{"formula": "ScYAs₂", "sg": "P4/mmm, #123", "xc": "r²SCAN", "volume [Å³ per atom]": 22.8}
{"formula": "Lu₂WO₆(100) on MoO₃(100)", "xc": "r2SCAN+rVV10", "work of separation [J/m²]": 0.40, "shortest distance across [Å]": 2.37, "interface dipole [eV]": -0.01}
{"formula": "TaAlCa₂O₆", "sg": "P2₁/c, #14", "xc": "r²SCAN", "net magnetic moment [μB per atom]": 0.00}
{"formula": "Ti₁₁O₁₄", "sg": "P1̄, #2", "xc": "r2SCAN+U", "hole mass (along [1−10]) [m_e]": 0.92}